{"formula": "rhombohedral Ca2Pt3Si", "sg": "#166", "xc": "MACE-MPA-0 (machine-learned potential)", "min. optical phonon freq. at Γ (imag. as negative) [cm^-1]": 76.46}
{"formula": "tetragonal MgLaCuGa2", "sg": "#119", "xc": "DFT-PBEsol", "min. optical phonon freq. at Γ (imag. as negative) [cm^-1]": 83.72, "basal-plane ρe-ph at 300 K [μΩ cm]": 22.65, "300 K lattice-scattering resistivity along c [μΩ cm]": 18.66, "λe-ph": 0.410, "electron MFP at 300 K [nm]": 7.619}